Simulation summary

compound; symmetry; system; functional; remark; static permittivity
Ag6N2O6SeS; R3; -; r²SCAN+D3(BJ); -; 9.1
rhombohedral CsKLuInCl6; R3; cell parameters taken from CsKScInCl6; DFT-PBEsol; -; 10.5
cubic indium oxide; -; -; r²SCAN0; -; 9.8
rhombohedral ordered AlP0.6As0.4; R3m; -; DFT-PBEsol; -; 10.9
tetragonal LiZn2InO4; I-42m; -; DFT-PBEsol; doubtful; 9.4
monoclinic Sr2Ga2Al2TeS7; Cm; -; DFT-r2SCAN; -; 9.3
monoclinic Ba6TeS5; C2/m; -; r²SCAN and r²SCAN+rVV10; -; 13.3
La3CuGeS7; P63; -; DFT-r2SCAN; -; 15.2